formula  space group  functional  result
rhombohedral AlB₂InO₆  R3̄  r²SCAN  root mean square atomic displacement (O, ∥ c, 298 K) 0.076 angstrom; u_rms of O perpendicular to c at 298 K 0.062 angstrom
triclinic O₃V₂  P1̄  r2SCAN+U shifted to the HSE06 gap  principal refractive index at 589 nm (34° from a) 2.39; n (λ = 589 nm, E at 48° to c) 2.58; index of refraction at 13° to the b-axis for a wavelength of 589 nm 2.63
La2FeTe4  Immm  r2SCAN+rVV10  density ρ 6.86 g/cm^3; formation energy with respect to competing phases 49 meV per atom; cohesive energy 4.70 eV atom⁻¹; DOS(EF) 0.23 per eV per atom
γ-ClCu  -  r²SCAN  Cu–Cl nearest-neighbor distance 2.32 angstrom